[r2SCAN meta-GGA] Ag₂Se₃ (Immm): volume of the unit cell = 226.9 Å³, number of formula units Z = 2
[TM] CdMgLa₂ (P4/mmm): conventional cell volume = 118.9 Å³, number of formula units Z = 1, volume per atom = 29.72 Å³
[r2SCAN+rVV10] Na2PtAs2 (Cmcm): unit cell volume (20 atoms) = 438.6 Å³
[MACE-MPA-0+D3(BJ) (machine-learned potential)] Ta₂LuLaN₄O₂ (Fmm2): unit-cell volume = 502.1 Å³, number of formula units Z = 4, volume per atom = 12.55 Å³
[GGA-PBEsol] BiInAgNi₂ (P3m1): cell volume V (Z = 1) = 88.59 Å³
[GGA-PBE] CdPbS₂ (I4/mcm): cell volume = 371.3 Å³, number of formula units Z = 4, volume per atom = 23.20 Å³
[r2SCAN meta-GGA] TlSc2PuO8 (Cmmm): cell volume V (Z = 2) = 313.4 Å³
[r2SCAN+rVV10] hexagonal In₂ZnS₄ (P6₃mc): volume of the unit cell (Z = 2) = 318.1 Å³, volume per atom = 22.72 Å³